Calculated properties

Compound  Symmetry  Theory  Result
monoclinic SrK2P2O6  C2/m  r²SCAN  highest lattice vibrational frequency 1159 cm⁻¹; highest zone-centre LO frequency 1158 cm⁻¹; average phonon frequency 389 cm⁻¹; equivalent Debye temperature for the first phonon frequency moment 746 K; largest phonon DOS gap 248 cm⁻¹; energy of zero-point lattice vibrations 72.4 meV atom⁻¹
monoclinic AgCrO2 (silver chromite)  P2/c  r²SCAN+U  highest lattice vibrational frequency 684 cm⁻¹; highest zone-centre LO frequency 684 cm⁻¹; average phonon frequency 353 cm⁻¹; equivalent Debye temperature for the first phonon frequency moment 678 K; largest phonon DOS gap 8 cm⁻¹; energy of zero-point lattice vibrations 65.7 meV atom⁻¹
calcium metagermanate wollastonite  -  r²SCAN  highest lattice vibrational frequency 957 cm⁻¹; highest zone-centre LO frequency 956 cm⁻¹; average phonon frequency 372 cm⁻¹; equivalent Debye temperature for the first phonon frequency moment 714 K; largest phonon DOS gap 181 cm⁻¹; energy of zero-point lattice vibrations 69.2 meV atom⁻¹
cubic Pt3Co  Pm-3m  r²SCAN  highest lattice vibrational frequency 221 cm⁻¹; average phonon frequency 136 cm⁻¹; equivalent Debye temperature for the first phonon frequency moment 262 K; largest phonon DOS gap 0 cm⁻¹; energy of zero-point lattice vibrations 25.4 meV atom⁻¹; mass-specific isochoric heat capacity at 298 K 0.149 J/g·K
KAl(CO3)(OH)2  Cmcm  r²SCAN  highest lattice vibrational frequency 3607 cm⁻¹; highest zone-centre LO frequency 3607 cm⁻¹; average phonon frequency 754 cm⁻¹; equivalent Debye temperature for the first phonon frequency moment 1446 K; largest phonon DOS gap 1916 cm⁻¹; energy of zero-point lattice vibrations 140.2 meV atom⁻¹
Ca3Ce2ZrN6  C2/m  r²SCAN  highest lattice vibrational frequency 567 cm⁻¹; highest zone-centre LO frequency 561 cm⁻¹; average phonon frequency 283 cm⁻¹; equivalent Debye temperature for the first phonon frequency moment 544 K; largest phonon DOS gap 0 cm⁻¹; energy of zero-point lattice vibrations 52.7 meV atom⁻¹
monoclinic IrSnSr2O6  P2_1/c  r²SCAN  highest lattice vibrational frequency 738 cm⁻¹; average phonon frequency 306 cm⁻¹; equivalent Debye temperature for the first phonon frequency moment 588 K; largest phonon DOS gap 92 cm⁻¹; energy of zero-point lattice vibrations 57.0 meV atom⁻¹; mass-specific isochoric heat capacity at 298 K 0.348 J/g·K
tetragonal Zn3Mg2SeS4  I-4m2  r²SCAN  highest lattice vibrational frequency 406 cm⁻¹; highest zone-centre LO frequency 406 cm⁻¹; average phonon frequency 215 cm⁻¹; equivalent Debye temperature for the first phonon frequency moment 412 K; energy of zero-point lattice vibrations 40.0 meV atom⁻¹
monoclinic KCr(C2O4)2·2H2O  C2/m  r²SCAN+U  highest lattice vibrational frequency 3293 cm⁻¹; highest zone-centre LO frequency 3293 cm⁻¹; average phonon frequency 795 cm⁻¹; equivalent Debye temperature for the first phonon frequency moment 1525 K; largest phonon DOS gap 1377 cm⁻¹; energy of zero-point lattice vibrations 147.8 meV atom⁻¹
B2 RhMn  -  r²SCAN  highest lattice vibrational frequency 259 cm⁻¹; average phonon frequency 174 cm⁻¹; equivalent Debye temperature for the first phonon frequency moment 333 K; largest phonon DOS gap 18 cm⁻¹; energy of zero-point lattice vibrations 32.3 meV atom⁻¹; mass-specific isochoric heat capacity at 298 K 0.296 J/g·K
orthorhombic perovskite TcSrO3  Pnma  r²SCAN  highest lattice vibrational frequency 781 cm⁻¹; average phonon frequency 323 cm⁻¹; equivalent Debye temperature for the first phonon frequency moment 619 K; largest phonon DOS gap 85 cm⁻¹; energy of zero-point lattice vibrations 60.0 meV atom⁻¹; mass-specific isochoric heat capacity at 298 K 0.427 J/g·K
monoclinic V2CaO4  P2_1/c  r²SCAN+U  highest lattice vibrational frequency 689 cm⁻¹; highest zone-centre LO frequency 685 cm⁻¹; average phonon frequency 370 cm⁻¹; equivalent Debye temperature for the first phonon frequency moment 710 K; largest phonon DOS gap 0 cm⁻¹; energy of zero-point lattice vibrations 68.9 meV atom⁻¹
monoclinic ZrHfCa2O6  P2_1/c  r²SCAN  highest lattice vibrational frequency 782 cm⁻¹; average phonon frequency 324 cm⁻¹; equivalent Debye temperature for the first phonon frequency moment 621 K; largest phonon DOS gap 137 cm⁻¹; energy of zero-point lattice vibrations 60.2 meV atom⁻¹; mass-specific isochoric heat capacity at 298 K 0.448 J/g·K
monoclinic Sc2Se3O10  P2_1/c  r²SCAN  highest lattice vibrational frequency 975 cm⁻¹; highest zone-centre LO frequency 975 cm⁻¹; average phonon frequency 387 cm⁻¹; equivalent Debye temperature for the first phonon frequency moment 743 K; largest phonon DOS gap 78 cm⁻¹; energy of zero-point lattice vibrations 72.0 meV atom⁻¹
monoclinic Cs2RbFeC6N6  P2_1/c  r²SCAN  highest lattice vibrational frequency 2178 cm⁻¹; average phonon frequency 477 cm⁻¹; equivalent Debye temperature for the first phonon frequency moment 915 K; largest phonon DOS gap 1573 cm⁻¹; energy of zero-point lattice vibrations 88.7 meV atom⁻¹; mass-specific isochoric heat capacity at 298 K 0.535 J/g·K
tetragonal ordered Cd0.25Zn0.75Se  P-4m2  r²SCAN+rVV10  highest lattice vibrational frequency 243 cm⁻¹; highest zone-centre LO frequency 243 cm⁻¹; average phonon frequency 148 cm⁻¹; equivalent Debye temperature for the first phonon frequency moment 283 K; largest phonon DOS gap 0 cm⁻¹; energy of zero-point lattice vibrations 27.4 meV atom⁻¹